Formula, Space group, Theory, Result
orthorhombic La3InSn2, Pnma, r2SCAN, energy above hull (E_hull) 78 meV per atom; crystal binding energy relative to isolated atoms 4.24 eV/atom; N(EF) 0.52 per eV per atom; bare electronic specific heat coefficient γ 7.32 mJ/(mol K²); mass per unit volume 6.53 g/cm³; formation energy E_f calculated with spin–orbit coupling (SOC) -0.793 eV/atom
tetragonal Pb4PuTe5, I4/mmm, r2SCAN+rVV10, energy above hull (E_hull) 41 meV per atom; crystal binding energy relative to isolated atoms 3.53 eV/atom; N(EF) 0.25 per eV per atom; bare electronic specific heat coefficient γ 5.9 mJ/(mol K²); mass per unit volume 8.36 g/cm³; formation energy E_f calculated with spin–orbit coupling (SOC) -0.579 eV/atom
rhombohedral K2NbTe3O12, R-3m, r2SCAN, energy above hull (E_hull) 25 meV per atom; crystal binding energy relative to isolated atoms 4.35 eV/atom; N(EF) 0.17 per eV per atom; bare electronic specific heat coefficient γ 7.2 mJ/(mol K²); mass per unit volume 4.54 g/cm³; formation energy E_f calculated with spin–orbit coupling (SOC) -1.614 eV/atom
La2Rh3IrSb4, P-4m2, r2SCAN, energy above hull (E_hull) 16 meV per atom; crystal binding energy relative to isolated atoms 5.04 eV/atom; N(EF) 0.57 per eV per atom; bare electronic specific heat coefficient γ 13.4 mJ/(mol K²); mass per unit volume 9.65 g/cm³; formation energy E_f calculated with spin–orbit coupling (SOC) -0.884 eV/atom
tetragonal Ca2Pt4Ga3As, P-4m2, r2SCAN, energy above hull (E_hull) 61 meV per atom; crystal binding energy relative to isolated atoms 4.73 eV/atom; N(EF) 0.29 per eV per atom; bare electronic specific heat coefficient γ 6.9 mJ/(mol K²); mass per unit volume 10.17 g/cm³; formation energy E_f calculated with spin–orbit coupling (SOC) -0.883 eV/atom
tetragonal Mg4ZrPd5, P4/mmm, r2SCAN, energy above hull (E_hull) 10 meV per atom; crystal binding energy relative to isolated atoms 4.00 eV/atom; N(EF) 0.45 per eV per atom; bare electronic specific heat coefficient γ 10.6 mJ/(mol K²); mass per unit volume 7.38 g/cm³
Sc2MgAg, Fm-3m, r2SCAN, energy above hull (E_hull) 45 meV per atom; crystal binding energy relative to isolated atoms 3.27 eV/atom; N(EF) 0.82 per eV per atom; bare electronic specific heat coefficient γ 7.76 mJ/(mol K²); mass per unit volume 4.33 g/cm³
tetragonal Ca5PdAu4, P4/mmm, r2SCAN, energy above hull (E_hull) 38 meV per atom; crystal binding energy relative to isolated atoms 3.61 eV/atom; N(EF) 0.55 per eV per atom; bare electronic specific heat coefficient γ 12.8 mJ/(mol K²); mass per unit volume 7.88 g/cm³; formation energy E_f calculated with spin–orbit coupling (SOC) -0.790 eV/atom
monoclinic Na3Rh2USe6, C2/m, r2SCAN, energy above hull (E_hull) 60 meV per atom; crystal binding energy relative to isolated atoms 3.98 eV/atom; N(EF) 0.06 per eV per atom; bare electronic specific heat coefficient γ 1.6 mJ/(mol K²); mass per unit volume 6.21 g/cm³; formation energy E_f calculated with spin–orbit coupling (SOC) -1.077 eV/atom
NdPd2Ge2, I4/mmm, r2SCAN, energy above hull (E_hull) 0.0 meV per atom; N(EF) 0.48 per eV per atom; bare electronic specific heat coefficient γ 5.60 mJ/(mol K²); mass per unit volume 8.84 g/cm³
orthorhombic NbBi, Pmma, r2SCAN+rVV10, energy above hull (E_hull) 90 meV per atom; crystal binding energy relative to isolated atoms 4.63 eV/atom; N(EF) 0.60 per eV per atom; bare electronic specific heat coefficient γ 2.82 mJ/(mol K²); mass per unit volume 9.94 g/cm³; formation energy E_f calculated with spin–orbit coupling (SOC) 0.056 eV/atom
hexagonal ZrAgGa, P-62m, r2SCAN, energy above hull (E_hull) 75 meV per atom; crystal binding energy relative to isolated atoms 4.21 eV/atom; N(EF) 0.28 per eV per atom; bare electronic specific heat coefficient γ 1.95 mJ/(mol K²); mass per unit volume 8.17 g/cm³
tetragonal ScPd2Ag, P4/mmm, r2SCAN, energy above hull (E_hull) 64 meV per atom; crystal binding energy relative to isolated atoms 4.41 eV/atom; N(EF) 0.36 per eV per atom; bare electronic specific heat coefficient γ 3.40 mJ/(mol K²); mass per unit volume 9.07 g/cm³
trigonal YbMn2Sb2, P-3m1, r2SCAN+rVV10, energy above hull (E_hull) 0.0 meV per atom; crystal binding energy relative to isolated atoms 3.57 eV/atom; N(EF) 0.15 per eV per atom; bare electronic specific heat coefficient γ 1.75 mJ/(mol K²); mass per unit volume 6.97 g/cm³; formation energy E_f calculated with spin–orbit coupling (SOC) -0.606 eV/atom
tetragonal Zr5PdZn4, P4/mmm, r2SCAN, energy above hull (E_hull) 27 meV per atom; crystal binding energy relative to isolated atoms 4.21 eV/atom; N(EF) 0.43 per eV per atom; bare electronic specific heat coefficient γ 10.2 mJ/(mol K²); mass per unit volume 7.43 g/cm³
BaNi2Cu, R-3m, r2SCAN, energy above hull (E_hull) 18 meV per atom; crystal binding energy relative to isolated atoms 3.81 eV/atom; N(EF) 0.63 per eV per atom; bare electronic specific heat coefficient γ 5.92 mJ/(mol K²); mass per unit volume 6.68 g/cm³